Simulation summary

## CaSmPt2 (Amm2)
r2SCAN results
volume of the conventional unit cell: 183.5 Å³
number of formula units Z: 2

## C3Ge2Si (P3m1)
PBEsol+D3(BJ) results
cell volume V (6 atoms): 68.05 Å³
volume per atom: 11.34 Å³

## Ni3Sn-type Sc3In
vdW-DF-cx results
conventional cell volume: 179.1 Å³
number of formula units Z: 2

## Pd2Ni2GeSi3 (Pm)
PW91 results
unit-cell volume (8 atoms): 113.8 Å³
volume per atom: 14.22 Å³